crystal & symmetry & functional & remark & result \\
\hline
Sc5O4N & R-3m & r²SCAN & - & conventional cell volume (hexagonal axes) 331.8 Å³; number of atoms in the cell 30; volume per atom 11.06 Å³ \\
vanadium chromium germanide (VCrGe2) & Cm & r²SCAN & - & unit cell volume 251.4 Å³; number of atoms in the cell 16; volume per atom 15.71 Å³ \\
Cs8Li4Ga3AlAs8 & C2 & HSE06+D3 & - & unit cell volume (48 atoms) 1274 Å³; volume per atom 26.54 Å³ \\
YSc3C3 & P2221 & r²SCAN+rVV10 & - & conventional cell volume 405.2 Å³; number of atoms in the cell 28 \\
AlGa7PAs7 & Cm & GFN1-xTB (tight binding) & - & conventional cell volume (32 atoms) 751.9 Å³ \\
fluorite-type ScH2 & - & PET-OMAD-S (machine-learned potential) & - & conventional cell volume 105.5 Å³; number of atoms in the cell 12 \\
Pt4CoNi5 & P4/mmm & r²SCAN & - & unit cell volume (Z = 1) 126.5 Å³ \\
Zr3Rh6Fe2Co intermetallic & C2/m & BEEF-vdW & not the ground state; doubtful & unit cell volume (Z = 2) 370.3 Å³ \\
GeBr2 & P-3m1 & rVV10 & - & conventional cell volume 89.51 Å³; number of formula units Z 1; volume per atom 29.84 Å³ \\
scandium rhodium copper germanide (Sc3RhCu2Ge3) & Amm2 & r²SCAN & - & volume of the conventional unit cell (Z = 2) 293.3 Å³ \\
cesium silver oxide (CsAgO) & I4/mmm & GGA-PBEsol & - & unit cell volume (Z = 8) 630.5 Å³; volume per atom 26.27 Å³ \\
lithium manganese titanium selenide (Li2Mn2TiSe6) & P-31m & GGA-PBEsol & - & conventional cell volume (11 atoms) 203.3 Å³; volume per atom 18.49 Å³ \\
MoRh3Al2 intermetallic & P4/mmm & HSE & - & unit-cell volume (Z = 1) 80.64 Å³ \\
CuAgAs2N4 & I-4 & GGA-PBEsol & - & volume of the conventional unit cell 190.9 Å³; number of formula units Z 2 \\
K2BiOF5 & I4mm & SevenNet-0 (machine-learned potential) & - & unit cell volume (18 atoms) 355.0 Å³ \\
magnesium zinc oxide (MgZn3O4) & Cm & GGA-PBEsol & - & cell volume 189.7 Å³; number of formula units Z 2; volume per atom 11.86 Å³ \\